DFT results

compound, symmetry, system, expt., theory, remark, magnetic moment [Bohr magnetons per atom]
trigonal Mn₂SrO₃, "P3̄m1, no. 164", -, -, r²SCAN+U, -, 0.0
tetragonal ZrBaN₂, "P4/nmm, no. 129", -, -, HSE06, -, 0.0
tetragonal PdNi₁₁Hf₂Ca₂, "I4/mmm, no. 139", -, -, PBEsol, -, 0.1
monoclinic V₄P₃, "C2/m, no. 12", -, -, r²SCAN, -, 0.0
cubic CdCo₄Zr, "F4̄3m, no. 216", -, -, r²SCAN, -, 1.0
ludwigite-type Ni₅SnO₁₀B₂, "Pnma, no. 62", -, -, r²SCAN+U, -, 0.0
La3Si4, Immm, -, -, r²SCAN, the magnetic order is undecided, 0.1
Fe3Al, Cmcm, -, Fe3Al (Fm-3m): saturation moment per atom 1.3 μB, r²SCAN, -, 1.8
orthorhombic Ga₅BaSi₃, "Pmm2, no. 25", -, -, r²SCAN, -, 0.0
tetragonal Sn₄CoFe₄, "I4/m, no. 87", -, -, r²SCAN, -, 1.3
cubic Re₃La₃O₁₁, "Pn3̄, no. 201", -, -, r²SCAN, -, 0.0
TiBrCl2, Amm2, -, -, r²SCAN+U+rVV10, -, 0.0
monoclinic V₂Zn₄O₉, "P2₁, no. 4", -, -, r²SCAN, -, 0.0
triclinic C₁₆H₁₂Br₂CuN₄, "P1̄, no. 2", -, -, r²SCAN+rVV10, -, 0.0
Bi2MnAlO6, P4/mmm, -, -, PBEsol+SOC, -, 0.4
MgMnTi2O6, R3, -, -, r²SCAN+U, -, 0.0
orthorhombic BaSi, "Cmcm, no. 63", -, -, optB86b-vdW, -, 0.0
tetragonal SnNiCo₂, "P4/mmm, no. 123", on the lattice of Co2NiGa, -, LDA, -, 0.4
MgVCl6, R-3, -, -, GAM, -, 0.1
rhombohedral Cu₃Ni₂Pt, "R3̄m, no. 166", "(0001) face, 12.5 Å film", -, r²SCAN, -, 0.3
La2NiPd4Sb3, P-4m2, -, -, r²SCAN, -, 0.0
Ba2CoF6, I4/mmm, -, -, r²SCAN+U, -, 0.0
Pt8Si2B, C2/m, -, -, r²SCAN, -, 0.0
hexagonal TiN, "P6̄m2, no. 187", -, -, MS-B86bl, doubtful, 0.4